Simulation summary

* hexagonal cadmium selenide, nickel incorporated on the cadmium sublattice (NiCd): r²SCAN+rVV10 with HSE06 band edges full width at half maximum of the emission band at 300 K for electron capture at charge +1 0.26 eV